DFT results

r2SCAN+U+rVV10 shifted to the HSE06 gap run on CsCrSn₂Br₈ in P-1 finished: calculated onset energy in excess of the band gap E_g = 0.26 eV, direct absorption onset at α = 10 μm⁻¹ = 3.59 eV, α_dir(589 nm) = 0.00 per μm, limiting efficiency of a 0.5-micrometre-thick solar cell based on the direct absorption spectrum = 7.8 %